- pseudowollastonite-type strontium germanate: r²SCAN shifted to the HSE06 gap refractive index at 589 nm for light polarized along b 1.67, refractive index along the a axis at 589 nm 1.67, RI (λ = 589 nm, ⊥ ab plane) 1.75
- tetragonal GaIn4CoY in P4/mmm, no. 123: r2SCAN real part of the relative permittivity at 633 nm 3.7, imaginary relative permittivity (2nk) at 633 nm 36
- tetragonal HoSb2O4I in P4/mmm, no. 123: r2SCAN E_f -2.15 eV per atom
- KH2Te in Cmcm: r2SCAN shortest H–H distance 0.75 angstrom, K–H nearest-neighbor distance 2.96 angstrom, shortest Te–Te distance 3.09 angstrom